Computed values

According to EAM (force field), Fe2Pt3Ni (P4/mmm) has a volume of the conventional unit cell of 76.52 Å³ and a number of atoms in the cell of 6.
At the PBE0 level, Bi2O5Sr2 (Pnma, orthorhombic) shows a volume of the conventional unit cell of 688.7 Å³ and a number of formula units Z of 4.
At the r2SCAN+rVV10 level, GdI3 (C2/m, monoclinic) shows a volume of the conventional unit cell of 694.2 Å³, a number of formula units Z of 4 and a volume per atom of 43.39 Å³.
According to r2SCAN, Mg2Sc (P4/nmm, tetragonal) has a volume of the conventional unit cell (6 atoms) of 139.8 Å³.
According to r2SCAN+rVV10, P4PaSr2Y (P2/m, monoclinic) has a volume of the conventional unit cell (Z = 1) of 205.0 Å³.
At the optB88-vdW level, Al2PtSiSr (I4mm, tetragonal) shows a volume of the conventional unit cell (Z = 2) of 198.9 Å³.
At the GFN1-xTB (tight binding) level, Si (Ia-3) shows a volume of the conventional unit cell (16 atoms) of 323.0 Å³.
At the PET-OMat-S (machine-learned potential) level, AsGa6P2Sb3 (P31m, trigonal) shows a volume of the conventional unit cell of 310.3 Å³, a number of atoms in the cell of 12 and a volume per atom of 25.86 Å³.
According to LDA, Pt (P63/mmc, hexagonal) has a volume of the conventional unit cell of 59.20 Å³ and a number of atoms in the cell of 4.
At the r2SCAN+rVV10 level, X2-O5Sc2Si shows a volume of the conventional unit cell of 741.8 Å³, a number of formula units Z of 8 and a volume per atom of 11.59 Å³.
According to r2SCAN, AuBiCSc4 (Cmcm, orthorhombic) has a volume of the conventional unit cell (28 atoms) of 574.8 Å³.
At the TPSS level, rock-salt AsY (Fm-3m, cubic) shows a volume of the conventional unit cell of 197.1 Å³, a number of formula units Z of 4 and a volume per atom of 24.63 Å³.
According to HSE12s, Zr4NbC4 (I4/m) has a volume of the conventional unit cell (Z = 2) of 249.8 Å³.
At the optPBE-vdW level, Au3PSe4 (I-42m, tetragonal) shows a volume of the conventional unit cell of 413.8 Å³ and a number of atoms in the cell of 16.
According to PBEsol, As3GaIn4Sb2 (R3m, rhombohedral) has a volume of the conventional unit cell (hexagonal axes) of 889.0 Å³ and a number of atoms in the cell of 30.
At the r2SCAN level, Mo2O7Rb2 (P-1, triclinic) shows a volume of the conventional unit cell (22 atoms) of 386.1 Å³.
At the r2SCAN level, Bi6HfO16P2 (C2, monoclinic) shows a volume of the conventional unit cell of 713.5 Å³ and a number of formula units Z of 2.
According to r2SCAN, Al8C5Mn2 (R-3m, rhombohedral) has a volume of the conventional unit cell (hexagonal axes, Z = 3) of 592.2 Å³.
According to MACE-MPA-0 (machine-learned potential), GaInPAs (R3m) has a volume of the conventional unit cell (hexagonal axes, 12 atoms) of 303.7 Å³.
According to LDA, AuCa4 (Pm-3m, cubic) has a volume of the conventional unit cell (Z = 1) of 177.5 Å³.
At the PBE level, ordered Ga0.5Al0.5Sb (Ima2, orthorhombic) shows a volume of the conventional unit cell of 972.9 Å³ and a number of atoms in the cell of 32.
According to r2SCAN, BaAl2ZrO6 (P4/mmm) has a volume of the conventional unit cell of 104.6 Å³ and a number of atoms in the cell of 10.
According to r2SCAN+rVV10, Cs6ZnBr8 (R-3) has a volume of the conventional unit cell (hexagonal axes, 45 atoms) of 1798 Å³.
According to AM05, Co2Sc (Fd-3m, cubic) has a volume of the conventional unit cell of 305.5 Å³ and a number of atoms in the cell of 24.
At the r2SCAN level, BiSr2 (I4/mmm, tetragonal) shows a volume of the conventional unit cell (Z = 4) of 474.2 Å³.
At the HSE06 level, Al2BOs2Y (P4/mmm, tetragonal) shows a volume of the conventional unit cell of 94.96 Å³ and a number of formula units Z of 1.
According to WC, rock-salt InN (Fm-3m, cubic) has a volume of the conventional unit cell (Z = 4) of 102.4 Å³.
According to PBEsol, BaIrCu2 (R-3m) has a volume of the conventional unit cell (hexagonal axes) of 251.6 Å³, a number of formula units Z of 3 and a volume per atom of 20.96 Å³.
According to r2SCAN, Cd5S4Se2Sn (P-3m1, trigonal) has a volume of the conventional unit cell (Z = 1) of 262.2 Å³.
According to PBEsol, CmCl3 (P63/m, hexagonal) has a volume of the conventional unit cell of 192.2 Å³ and a number of atoms in the cell of 8.
At the RPBE level, GeN4Si2 (I-42d, tetragonal) shows a volume of the conventional unit cell of 296.3 Å³ and a number of formula units Z of 4.
According to PET-OMat-S (machine-learned potential), Cr5V3 (P4/mmm, tetragonal) has a volume of the conventional unit cell (Z = 1) of 97.12 Å³.